Calculated properties

PET-OMat-S (machine-learned potential) gives ordered YAs$_{0.75}$Sb$_{0.25}$ (space group Cmmm) a unit cell volume of 416.4 Å³ and a number of atoms in the cell of 16. hybrid DFT (HSE06) predicts that SnInBaH (space group P3m1) has a unit cell volume of 106.9 Å³ and a number of atoms in the cell of 4. PET-OMat-S (machine-learned potential) predicts that AgHg2InSe2S2 (space group Pc) has a unit cell volume of 446.6 Å³, a number of formula units Z of 2 and a volume per atom of 27.91 Å³. DFT (r2SCAN) predicts that Na2AsPS4 (space group P1) has a unit cell volume (8 atoms) of 187.3 Å³. r²SCAN+rVV10 gives ZrLu$_{3}$O (space group Pm-3m) a unit cell volume of 105.2 Å³, a number of atoms in the cell of 5 and a volume per atom of 21.04 Å³. DFT (LDA) predicts that Sn$_{2}$TiSe$_{6}$ (space group C2/m) has a unit cell volume of 419.9 Å³, a number of atoms in the cell of 18 and a volume per atom of 23.33 Å³. DFT-PBE gives Al$_{4}$AuMn (space group I422) a unit cell volume of 197.1 Å³ and a number of atoms in the cell of 12. PBE+U gives Zn$_{4}$MnEu$_{2}$ (space group P4/nmm) a unit cell volume of 306.7 Å³, a number of atoms in the cell of 14 and a volume per atom of 21.91 Å³. DFT (r2SCAN) predicts that AgAsSe2 (space group P21/c) has a unit cell volume (16 atoms) of 445.6 Å³. WC predicts that Al$_{3}$GaP$_{3}$Sb (space group Pmm2) has a unit cell volume of 179.6 Å³ and a number of formula units Z of 1. SevenNet-l3i5 (machine-learned potential) gives Sn$_{5}$STe$_{4}$ (space group R3m) a unit cell volume (hexagonal axes) of 942.0 Å³, a number of formula units Z of 3 and a volume per atom of 31.40 Å³. DFT-PBE gives Al$_{2}$PdLi (space group Fm-3m) a unit cell volume of 227.7 Å³, a number of atoms in the cell of 16 and a volume per atom of 14.23 Å³. r²SCAN+D4 predicts that Hg$_{6}$Bi$_{2}$Te$_{9}$ (space group Cm) has a unit cell volume (34 atoms) of 1193 Å³ and a volume per atom of 35.09 Å³. r²SCAN+rVV10 predicts that Mo$_{3}$Rb$_{2}$As$_{3}$ (space group P-6m2) has a unit cell volume of 415.2 Å³, a number of formula units Z of 2 and a volume per atom of 25.95 Å³. PET-OMat-S (machine-learned potential) predicts that Ba2ZnSeO6 (space group Fm-3m) has a unit cell volume (Z = 4) of 531.0 Å³. r²SCAN+U predicts that NaZnFe$_{2}$P$_{3}$O$_{12}$ (space group P2$_{1}$2$_{1}$2$_{1}$) has a unit cell volume (76 atoms) of 934.8 Å³. SevenNet-0+D3(BJ) (machine-learned potential) gives Ga2TeSe (space group R3m) a unit cell volume (hexagonal axes) of 322.3 Å³ and a number of formula units Z of 3. DFT (r2SCAN) gives CaCu4As2 (space group R-3m) a unit cell volume (hexagonal axes) of 332.8 Å³ and a number of atoms in the cell of 21. DFT-PBEsol gives AlNb$_{3}$C$_{2}$ (space group P6$_{3}$/mmc) a unit cell volume of 158.0 Å³, a number of atoms in the cell of 12 and a volume per atom of 13.16 Å³. DFT (r2SCAN) predicts that PbAg2Se2 (space group I4/mmm) has a unit cell volume of 232.5 Å³ and a number of formula units Z of 2. DFT (r2SCAN) predicts that AlPtSc (space group Pnma) has a unit cell volume (Z = 4) of 209.5 Å³ and a volume per atom of 17.46 Å³. DFT-PBE gives WHf$_{3}$O$_{8}$ (space group Cmmm) a unit cell volume of 298.8 Å³ and a number of formula units Z of 2. OFR2 predicts that L21 SnCuRh$_{2}$ has a unit cell volume (Z = 4) of 230.4 Å³. DFT (r2SCAN) predicts that MoMg$_{3}$N$_{4}$ (space group Pmn2$_{1}$) has a unit cell volume of 204.5 Å³ and a number of formula units Z of 2.